Within DFT-LDA, an atomically thin sheet of CdBr2 (cadmium dibromide) is found to have an average electron effective mass of 0.33 m0.